Simulation summary

At the optB88-vdW level, Na2TeI6 (P-31m, no. 162) shows a unit cell volume (Z = 1) of 353.1 Å³.
According to GGA-PBEsol, TiSnO4 (Cmmm, no. 65) has a unit cell volume (Z = 2) of 135.1 Å³.
According to PET-MAD-S 1.6 (machine-learned potential), AuAl (P4/nmm, no. 129) has a unit cell volume of 67.80 Å³ and a number of formula units Z of 2.
At the PET-MAD-S 1.6 (machine-learned potential) level, AuAg2In (Pmmm, no. 47) shows a unit cell volume (Z = 1) of 74.06 Å³ and a volume per atom of 18.51 Å³.
At the GGA-PBE level, Sc3CoC4H (Immm, no. 71) shows a unit cell volume of 180.2 Å³ and a number of formula units Z of 2.
According to LDA, In4AsSb3 (R3m, no. 160) has a unit cell volume (hexagonal axes) of 1546 Å³, a number of formula units Z of 6 and a volume per atom of 32.20 Å³.
At the r2SCAN+rVV10 level, ZnInGa2As3Te (Pmn21) shows a unit cell volume (Z = 2) of 402.7 Å³.
At the r²SCAN level, CaSn4Se3S2 (Cm, no. 8) shows a unit cell volume (Z = 2) of 528.5 Å³ and a volume per atom of 26.42 Å³.
According to rMS-RPBEl, SrCaU2O8 (P2/m, no. 10) has a unit cell volume of 162.8 Å³, a number of atoms in the cell of 12 and a volume per atom of 13.57 Å³.
At the MS2 level, B20 RuGe shows a unit cell volume of 112.0 Å³, a number of atoms in the cell of 8 and a volume per atom of 14.00 Å³.
According to revTPSS, Ta2NbN3 (Cm, no. 8) has a unit cell volume (12 atoms) of 130.5 Å³.
At the r2SCAN+rVV10 level, chalcopyrite AgGaSe2 (I-42d) shows a unit cell volume (Z = 4) of 391.5 Å³.
According to r2SCAN+rVV10, NiPtAl12 (P-1, no. 2) has a unit cell volume (14 atoms) of 210.5 Å³ and a volume per atom of 15.04 Å³.
According to GGA-PBEsol, InGaPSb (Pmm2, no. 25) has a unit cell volume (4 atoms) of 107.4 Å³.
At the LDA level, Ta3Cu (Cmmm, no. 65) shows a unit cell volume (Z = 2) of 126.1 Å³.
At the GGA-PBEsol level, C40 tungsten silicide shows a unit cell volume (Z = 3) of 120.2 Å³.